Computed values

With r2SCAN, we obtain for K3MgCoBiO6 in C2 a unit cell volume of 326.1 Å³, a number of atoms in the cell of 24 and a volume per atom of 13.59 Å³.
With MACE-MPA-0 (machine-learned potential), we obtain for Au4 Hf1 Hg1 in C2/m, #12 (remark: doubtful: it relaxed to a cell whose proportions differ from the given one's by over 8%) a unit cell volume of 233.7 Å³ and a number of formula units Z of 2.
Calculations on LiMnO2 (lithium manganese(III) oxide) in Pmmn, #59 with r²SCAN+U yield a unit cell volume (Z = 2) of 73.68 Å³ and a volume per atom of 9.210 Å³.
With HSE06, we obtain for As1 Ba1 O6 V1 in P-31m, #162 a unit cell volume of 243.4 Å³ and a number of atoms in the cell of 18.